DFT results

When tetragonal PbBiTh4N4 (#123) is calculated with PBEsol, the unit cell volume is 227.6 Å³ and the number of formula units Z is 1. We ran PET-OMat-S (machine-learned potential) on Pr2O2S (P-3m1) and found that its unit cell volume is 96.44 Å³ and its number of formula units Z is 1. We ran MACE-MPA-0 (machine-learned potential) on monoclinic ZrCo3Ge2Si2 (#6) and found that its unit cell volume (Z = 1) is 111.3 Å³. When rhombohedral MgYRh4Sb2 (#166) is calculated with MACE-MPA-0 (machine-learned potential), the unit cell volume (hexagonal axes, Z = 3) is 423.4 Å³. When tetragonal TaIrPtZn (#119) is calculated with r2SCAN+rVV10, the unit cell volume is 118.7 Å³, the number of atoms in the cell is 8 and the volume per atom is 14.84 Å³. We ran r²SCAN on tetragonal Mn2Fe2BSb2 (#87) and found that its unit cell volume (Z = 4) is 412.4 Å³. When monoclinic Ni3Pd3Te4 (#8) is calculated with r²SCAN, the unit cell volume (20 atoms) is 363.0 Å³. We ran HSE06 on monoclinic ZnSe (#8) and found that its unit cell volume (12 atoms) is 278.1 Å³ and its volume per atom is 23.17 Å³. We ran r²SCAN on rhombohedral SeO3 (#167) and found that its unit cell volume (hexagonal axes) is 229.1 Å³ and its number of atoms in the cell is 24. We ran r²SCAN on RhAgZn4 (C2/m) and found that its unit cell volume (12 atoms) is 171.1 Å³. When tetragonal In2GaF5 (#107) is calculated with r2SCAN+rVV10, the unit cell volume (16 atoms) is 302.6 Å³. When Rh2MnPb (Fm-3m) is calculated with r²SCAN, the unit cell volume is 257.6 Å³ and the number of formula units Z is 4. We ran PET-OMat-S (machine-learned potential) on tetragonal BiSi2NbO8 (#119) and found that its unit cell volume (24 atoms) is 286.4 Å³ and its volume per atom is 11.93 Å³. We ran r²SCAN on tetragonal Ta13Nb2 (#136) and found that its unit cell volume is 554.4 Å³, its number of atoms in the cell is 30 and its volume per atom is 18.48 Å³. When HgInAl (F-43m) is calculated with PBE, the unit cell volume is 302.8 Å³ and the number of atoms in the cell is 12. When Cd3Hg5Zn2Te10 (P1) is calculated with PBEsol, the unit cell volume is 661.4 Å³ and the number of atoms in the cell is 20. When K2HF (R-3m) is calculated with HSE06, the unit cell volume (hexagonal axes, Z = 3) is 249.7 Å³. When V2Sn3S6Se4 (P3m1) is calculated with rev-vdW-DF2, the unit cell volume (Z = 1) is 330.9 Å³. When orthorhombic PtCu14Zn (#38) is calculated with r²SCAN, the unit cell volume is 379.5 Å³ and the number of formula units Z is 2. We ran PET-OMat-S (machine-learned potential) on fcc Ru and found that its unit cell volume is 55.29 Å³, its number of atoms in the cell is 4 and its volume per atom is 13.82 Å³. When ScZrV2Bi2 (I4mm) is calculated with HSE06, the unit cell volume is 244.2 Å³, the number of formula units Z is 2 and the volume per atom is 20.35 Å³. When trigonal LiTlSe2 (#164) is calculated with r2SCAN+rVV10, the unit cell volume is 89.52 Å³ and the number of atoms in the cell is 4. We ran PET-OMAD-S (machine-learned potential) on CaCd2As2 (P-3m1) and found that its unit cell volume (5 atoms) is 117.3 Å³. We ran r²SCAN on cubic Sr6Mg19Al4 (#216) and found that its unit cell volume is 3106 Å³, its number of atoms in the cell is 116 and its volume per atom is 26.78 Å³.